Within DFT (r2SCAN), Cu15Sb4SiTe20 in I-4, No. 82 is found to have a unit cell volume (80 atoms) of 2193 Å³. TlCuF2 in P21/m, No. 11 was studied in r²SCAN+rVV10, where its volume of the conventional unit cell equals 141.4 Å³, its number of formula units Z equals 2 and its volume per atom equals 17.68 Å³. Na3AgFe2O6 in C2/m, No. 12 was studied in r²SCAN+U, where its cell volume V (Z = 2) equals 266.2 Å³. SiO2 in C2, No. 5 was studied in DFT (PBE), where its cell volume V equals 394.8 Å³ and its number of atoms in the cell equals 30. Within DFT (r2SCAN), Zn4Ga6AlIn5 in C2/m, No. 12 is found to have a volume of the unit cell of 622.4 Å³ and a number of formula units Z of 2. Ni8Pt8B in Amm2, No. 38 was studied in DFT (r2SCAN), where its volume of the conventional unit cell (Z = 2) equals 434.2 Å³. Within OFR2, ZrV3C4 in Pmmm, No. 47 is found to have a unit cell volume (Z = 1) of 79.41 Å³. Within DFT (r2SCAN), beta-Ge3N4 is found to have a volume of the unit cell (14 atoms) of 173.7 Å³ and a volume per atom of 12.41 Å³. TaS2 in P42/mnm, No. 136 was studied in HSE06+D3(BJ), where its volume of the conventional unit cell (6 atoms) equals 116.1 Å³. AcRe2O8Br in C2/m, No. 12 was studied in DFT (r2SCAN), where its unit cell volume (Z = 2) equals 537.1 Å³. Y5PdTe4 in I4/m, No. 87 was studied in PET-MAD-S 1.6 (machine-learned potential), where its unit-cell volume equals 584.9 Å³ and its number of atoms in the cell equals 20. Within DFT (r2SCAN), TiMo3Co3NiSi4 in Pm, No. 6 is found to have a volume of the conventional unit cell (24 atoms) of 290.4 Å³. TiAgAl2 in Fm-3m, No. 225 was studied in DFT (r2SCAN), where its volume of the conventional unit cell equals 257.2 Å³ and its number of formula units Z equals 4. Within hybrid DFT (HSE06), W2AlC in P63/mmc, No. 194 is found to have a cell volume V of 104.9 Å³, a number of atoms in the cell of 8 and a volume per atom of 13.11 Å³. Within DFT (r2SCAN), Sc2SeS in P63/mmc is found to have a unit cell volume of 151.3 Å³ and a number of atoms in the cell of 8. Within DFT (PBEsol), W3Ru in Fm-3m is found to have a cell volume V (Z = 4) of 243.6 Å³. Within DFT (PBEsol), WRu in Pmma, No. 51 is found to have a cell volume V (Z = 2) of 58.25 Å³. Within DFT (r2SCAN), Ba2Bi2LiAgS2Se4 in Amm2, No. 38 is found to have a unit cell volume (24 atoms) of 640.3 Å³. Within DFT (r2SCAN), HfVF6 in Fm-3m, No. 225 is found to have a unit cell volume of 536.6 Å³ and a number of atoms in the cell of 32. Within DFT (PBEsol), CoBe2Si in I4/mmm, No. 139 is found to have a unit cell volume of 148.3 Å³ and a number of atoms in the cell of 16. Within DFT (r2SCAN), Sc3MgC4 in Immm, No. 71 is found to have a conventional cell volume (Z = 2) of 193.9 Å³ and a volume per atom of 12.12 Å³. Within PET-OMAD-S (machine-learned potential), B20 CoSi in P213, No. 198 is found to have a unit cell volume (8 atoms) of 84.30 Å³ and a volume per atom of 10.54 Å³. Within DFT (LDA), PbCaS2 in R-3m, No. 166 is found to have a unit cell volume (hexagonal axes, 12 atoms) of 281.5 Å³. RhAl2 in P4/mmm, No. 123 was studied in MS2, where its cell volume equals 50.25 Å³ and its number of atoms in the cell equals 3.